Simulation summary

Within r²SCAN+D4, hafnium tritelluride (HfTe3) (P21/m) is found to have an exfoliation energy normalised by in-plane area of 18.7 meV/Å^2 and an E_exf (no vdW term) of 6.89 meV/Å^2.
Within r²SCAN+rVV10, Bi3AsS6 (P21/m) is found to have an exfoliation energy normalised by in-plane area of 43.7 meV/Å^2, a depth of the highest occupied state below the vacuum level in an isolated layer of 5.559 eV, a total magnetic moment per area of an isolated single layer of 0 μB per nm², a calculated offset of the lowest direct gap above the band gap Eg in a free-standing single layer of 0.02 eV and a calculated Eg(monolayer) − Eg(bulk) of 0.53 eV.
Within r²SCAN+rVV10, Sc2Ge2S5 (P-3m1) is found to have an exfoliation energy normalised by in-plane area of 17.4 meV/Å^2.
SnSiSe3 (P21/c) was studied in r²SCAN+rVV10, where its exfoliation energy normalised by in-plane area equals 19.2 meV/Å^2, its layer exfoliation energy (ΔE_exf) equals 73 meV atom⁻¹, its single-layer ionization energy (IE) equals 5.59 eV and its 1L electron affinity equals 3.45 eV.
BaSr3Ir (P21) was studied in r²SCAN+rVV10, where its exfoliation energy normalised by in-plane area equals 41.1 meV/Å^2, its layer exfoliation energy (ΔE_exf) equals 215 meV atom⁻¹, its Fermi-level DOS of the isolated layer equals 0.69 per eV per atom, its Φ_monolayer equals 2.48 eV and its monolayer thickness between outermost atomic centers equals 6.64 Å.
1T-titanium ditelluride (P-3m1) was studied in r²SCAN+rVV10, where its exfoliation energy normalised by in-plane area equals 22.5 meV/Å^2 and its E_exf (no vdW term) equals 5.77 meV/Å^2.